Simulation summary

Compound & Symmetry & System & Theory & Remark & Result \\
\hline
m-HfO$_2$ & - & calcium–tungsten complex (CaHf–WHf) & DFT-HSE06 & - & binding energy E$_b$ (positive if bound) for E$_F$ at midgap 1.16 eV \\
quartz-type GeO$_2$ & - & silicon–vacancy complex (SiGe–VGe) & DFT-HSE06 & the host may rearrange around Si_Ge–v_Ge(-2); Si_Ge–v_Ge can rearrange into a lower defect; v_Ge can rearrange into a lower defect & binding energy E$_b$ (positive if bound) for (Si$_{Ge}$–V$_{Ge}$)$^{2-}$ formed from Si$_{Ge}^{0}$ + V$_{Ge}^{2-}$ -0.16 eV \\
HfZrO4 & Pc & Sc on Hf's site next to Ta on Hf's site, an ordered alloy & PBE0 & some electrons of Sc_Hf–Ta_Hf(-4) may be the host's own; some electrons of Ta_Hf(-3) may be the host's own & binding energy E$_b$ (positive if bound) for (Sc$_{Hf}$–Ta$_{Hf}$)$^{4-}$ formed from Sc$_{Hf}^{-}$ + Ta$_{Hf}^{3-}$ -0.24 eV \\
Ge & - & gallium–oxygen complex (Ga$_{Ge}$–O$_{i}$) & DFT-HSE06 & - & binding energy E$_b$ (positive if bound) for E$_F$ at the VBM -0.02 eV; binding energy E$_b$ (positive if bound) for E$_F$ at midgap -0.02 eV; binding energy E$_b$ (positive if bound) for E$_F$ at the CBM -0.02 eV; binding energy E$_b$ (positive if bound) for neutral defects -0.02 eV \\
bixbyite In$_2$O$_3$ & - & zirconium–zirconium complex (ZrIn–ZrIn) & DFT-HSE06 & - & binding energy E$_b$ (positive if bound) for Fermi level at the host's own trapped hole's level -0.27 eV; binding energy E$_b$ (positive if bound) for E$_F$ at midgap -0.27 eV; binding energy E$_b$ (positive if bound) for E$_F$ at the CBM -0.27 eV; binding energy E$_b$ (positive if bound) for neutral defects -0.27 eV \\
ZnO & - & gallium–indium complex (GaZn–InZn) & DFT-r2SCAN & - & binding energy E$_b$ (positive if bound) for (Ga$_{Zn}$–In$_{Zn}$)$^{2+}$ formed from Ga$_{Zn}^{+}$ + In$_{Zn}^{+}$ -0.47 eV \\
α-quartz SiO$_2$ & - & boron–nitrogen complex (BSi–NO) & DFT-r2SCAN & - & binding energy E$_b$ (positive if bound) for (B$_{Si}$–N$_{O}$)$^{+}$ formed from B$_{Si}^{0}$ + N$_{O}^{+}$ 2.51 eV; binding energy E$_b$ (positive if bound) for (B$_{Si}$–N$_{O}$)$^{0}$ formed from B$_{Si}^{0}$ + N$_{O}^{0}$ 1.37 eV; binding energy E$_b$ (positive if bound) for (B$_{Si}$–N$_{O}$)$^{-}$ formed from B$_{Si}^{-}$ + N$_{O}^{0}$ 0.22 eV; binding energy E$_b$ (positive if bound) for (B$_{Si}$–N$_{O}$)$^{2-}$ formed from B$_{Si}^{-}$ + N$_{O}^{-}$ -1.76 eV \\
Si$_2$N$_2$O & Cmc2$_1$ & vacancy–hydrogen complex (V$_{Si}$–H$_{i}$) & DFT-r2SCAN & the host may rearrange around v_Si–H_i(+1); v_Si can rearrange into a lower defect & binding energy E$_b$ (positive if bound) for (V$_{Si}$–H$_{i}$)$^{+}$ formed from V$_{Si}^{0}$ + H$_{i}^{+}$ 2.09 eV \\
4H-SiC & - & phosphorus–vacancy complex (PC–VSi) & DFT-r2SCAN & P_C–v_Si can rearrange into a lower defect; v_Si(-4) may not be converged; v_Si can rearrange into a lower defect & binding energy E$_b$ (positive if bound) for (P$_{C}$–V$_{Si}$)$^{3-}$ formed from P$_{C}^{+}$ + V$_{Si}^{4-}$ 3.86 eV \\
zinc-blende ZnS & - & aluminum–chlorine complex (AlZn–ClS) & DFT-HSE06 & the host may rearrange around Al_Zn–Cl_S(0) & binding energy E$_b$ (positive if bound) for (Al$_{Zn}$–Cl$_{S}$)$^{0}$ formed from Al$_{Zn}^{+}$ + Cl$_{S}^{+}$ + 2 e⁻ 0.69 eV \\
rhombohedral LaAlO$_3$ & R-3c & silicon–vacancy complex (SiAl–VO) & DFT-HSE06 & - & binding energy E$_b$ (positive if bound) for (Si$_{Al}$–V$_{O}$)$^{3+}$ formed from Si$_{Al}^{+}$ + V$_{O}^{2+}$ -0.07 eV; binding energy E$_b$ (positive if bound) for (Si$_{Al}$–V$_{O}$)$^{2+}$ formed from Si$_{Al}^{+}$ + V$_{O}^{+}$ -0.06 eV; binding energy E$_b$ (positive if bound) for (Si$_{Al}$–V$_{O}$)$^{+}$ formed from Si$_{Al}^{+}$ + V$_{O}^{0}$ 0.16 eV \\
m-ZrO$_2$ & - & strontium–titanium complex (SrZr–TiZr) & DFT-r2SCAN & - & binding energy E$_b$ (positive if bound) for (Sr$_{Zr}$–Ti$_{Zr}$)$^{2-}$ formed from Sr$_{Zr}^{2-}$ + Ti$_{Zr}^{0}$ 0.44 eV; binding energy E$_b$ (positive if bound) for (Sr$_{Zr}$–Ti$_{Zr}$)$^{3-}$ formed from Sr$_{Zr}^{2-}$ + Ti$_{Zr}^{-}$ -0.13 eV \\
2H-WSe$_2$ & - & vacancy–hydrogen complex (V$_{Se}$–H$_{i}$) & DFT-HSE06 & - & binding energy E$_b$ (positive if bound) for (V$_{Se}$–H$_{i}$)$^{+}$ formed from V$_{Se}^{0}$ + H$_{i}^{+}$ 1.02 eV; binding energy E$_b$ (positive if bound) for (V$_{Se}$–H$_{i}$)$^{0}$ formed from V$_{Se}^{-}$ + H$_{i}^{+}$ 1.77 eV; binding energy E$_b$ (positive if bound) for (V$_{Se}$–H$_{i}$)$^{-}$ formed from V$_{Se}^{-}$ + H$_{i}^{0}$ 1.91 eV \\
cubic Y$_2$O$_3$ & - & aluminum–nitrogen complex (AlY–NO) & DFT-HSE06 & - & binding energy E$_b$ (positive if bound) for (Al$_{Y}$–N$_{O}$)$^{4+}$ formed from Al$_{Y}^{0}$ + N$_{O}^{4+}$ 2.18 eV; binding energy E$_b$ (positive if bound) for (Al$_{Y}$–N$_{O}$)$^{3+}$ formed from Al$_{Y}^{0}$ + N$_{O}^{3+}$ 2.33 eV; binding energy E$_b$ (positive if bound) for (Al$_{Y}$–N$_{O}$)$^{2+}$ formed from Al$_{Y}^{0}$ + N$_{O}^{2+}$ 1.67 eV; binding energy E$_b$ (positive if bound) for (Al$_{Y}$–N$_{O}$)$^{0}$ formed from Al$_{Y}^{0}$ + N$_{O}^{0}$ 0.63 eV; binding energy E$_b$ (positive if bound) for (Al$_{Y}$–N$_{O}$)$^{-}$ formed from Al$_{Y}^{0}$ + N$_{O}^{-}$ 0.28 eV \\
zinc-blende SiGe & F-43m & P on Ge's site next to interstitial O, an ordered alloy & DFT-HSE06 & - & binding energy E$_b$ (positive if bound) for (P$_{Ge}$–O$_{i}$)$^{+}$ formed from P$_{Ge}^{+}$ + O$_{i}^{0}$ 0.32 eV; binding energy E$_b$ (positive if bound) for (P$_{Ge}$–O$_{i}$)$^{-}$ formed from P$_{Ge}^{+}$ + O$_{i}^{0}$ + 2 e⁻ 0.63 eV \\
beta-Ga$_2$O$_3$ & C2/m & germanium–vacancy complex (GeGa–VGa) & PBE0 & the host may rearrange around Ge_Ga–v_Ga(+1); v_Ga can rearrange into a lower defect & binding energy E$_b$ (positive if bound) for (Ge$_{Ga}$–V$_{Ga}$)$^{+}$ formed from Ge$_{Ga}^{+}$ + V$_{Ga}^{0}$ 0.01 eV \\